Au3Ag2In (space group P-6m2), [11-20]–[0001] shear strain: +1.5% | PET-OMAD-S (machine-learned potential) | min. optical phonon freq. at Γ (imag. as negative): 31.03 cm-1
LaNiSb (space group F-43m) | DFT (PBEsol) | min. optical phonon freq. at Γ (imag. as negative): 123.3 cm-1 | n_e − n_o: 0.000
ZrTi5W2Zn4 (space group I4/mmm) | PET-OMat-S (machine-learned potential) | min. optical phonon freq. at Γ (imag. as negative): 80.88 cm-1
Heusler MnFe2Si | PET-OMat-S (machine-learned potential) | min. optical phonon freq. at Γ (imag. as negative): 268.4 cm-1